Simulation summary

r2SCAN shifted to the HSE06 gap+SOC run on titanium telluride (TiTe5) (Cm) finished: refractive index n (λ → ∞) = 5.68, electronic part of the relative permittivity (εel) = 32.3, refractive index at 589 nm = 3.48, Δn(λ → ∞) = 3.357, birefringence Δn at 589 nm = 0.302, threshold energy for direct absorption of 1 per micrometer = 0.45 eV
r2SCAN shifted to the HSE06 gap run on InEuGe2O7 (C2) finished: refractive index n (λ → ∞) = 1.76, electronic part of the relative permittivity (εel) = 3.10, refractive index at 589 nm = 1.79, Δn(λ → ∞) = 0.055, birefringence Δn at 589 nm = 0.060, Abbe coefficient = 37
r2SCAN shifted to the HSE06 gap run on SrP6N12H4 (Fmm2) finished: refractive index n (λ → ∞) = 1.88, electronic part of the relative permittivity (εel) = 3.53, refractive index at 589 nm = 1.91, Δn(λ → ∞) = 0.018, birefringence Δn at 589 nm = 0.021, Abbe coefficient = 50
r2SCAN+rVV10 shifted to the HSE06 gap run on Th(SO4)2·9H2O (P21/m) finished: refractive index n (λ → ∞) = 1.54, electronic part of the relative permittivity (εel) = 2.36, refractive index at 589 nm = 1.55, Δn(λ → ∞) = 0.022, birefringence Δn at 589 nm = 0.022, Abbe coefficient = 83
r2SCAN+rVV10 shifted to the HSE06 gap run on lithium barium iridium chloride (Li2BaIrCl8) (P-1) finished: refractive index n (λ → ∞) = 2.09, electronic part of the relative permittivity (εel) = 4.38, Δn(λ → ∞) = 0.361, birefringence Δn at 589 nm = 1.053, threshold energy for direct absorption of 1 per micrometer = 1.51 eV, calculated absorption onset relative to the band gap = 0.03 eV
r2SCAN+rVV10 shifted to the HSE06 gap run on C5H6OS2 (Pna21) finished: refractive index n (λ → ∞) = 1.91, electronic part of the relative permittivity (εel) = 3.66, refractive index at 589 nm = 1.99, Δn(λ → ∞) = 0.326, birefringence Δn at 589 nm = 0.396, Abbe coefficient = 14
r2SCAN+U shifted to the HSE06 gap run on lithium manganese oxide (Li3MnO4) (Pmn21) finished: refractive index n (λ → ∞) = 1.91, electronic part of the relative permittivity (εel) = 3.63, refractive index at 589 nm = 1.97, Δn(λ → ∞) = 0.012, birefringence Δn at 589 nm = 0.016, Abbe coefficient = 19
r2SCAN shifted to the HSE06 gap run on Mg-Nb-Ru-Ga compound MgNbRuGa (F-43m) finished: refractive index n (λ → ∞) = 4.90, electronic part of the relative permittivity (εel) = 24.0, refractive index at 589 nm = 6.17, threshold energy for direct absorption of 1 per micrometer = 1.66 eV, calculated absorption onset relative to the band gap = 0.65 eV, threshold energy for direct absorption of 10 per micrometer = 1.71 eV